Simulation summary

GGA-PBEsol predicts that monoclinic Zn4CdMgO6 (C2/m, no. 12) has a conventional cell volume of 246.6 Å³ and a number of atoms in the cell of 24.

r²SCAN predicts that cubic In14Ir7Zr9 (Fm-3m, no. 225) has a conventional cell volume (120 atoms) of 2509 Å³ and a volume per atom of 20.91 Å³.

r²SCAN gives rhombohedral MnCu2Sb (R-3m, no. 166) a conventional cell volume (hexagonal axes, Z = 3) of 190.8 Å³.

PET-MAD-S 1.6 (machine-learned potential) gives rhombohedral NbTa2C3 (R32, no. 155) a conventional cell volume (hexagonal axes, Z = 3) of 209.2 Å³.

r2SCAN+rVV10 gives monoclinic YCF (C2/m, no. 12) a conventional cell volume of 173.6 Å³ and a number of atoms in the cell of 12.

r²SCAN gives tetragonal ordered Mg0.8Zn0.2Pd3 (P4/mmm, no. 123) a conventional cell volume (20 atoms) of 301.2 Å³ and a volume per atom of 15.06 Å³.

DFT-LDA gives orthorhombic AgPSnS4 (Imma, no. 74) a conventional cell volume (Z = 4) of 562.8 Å³.

r²SCAN gives RbKS (Pnma) a conventional cell volume (12 atoms) of 389.9 Å³.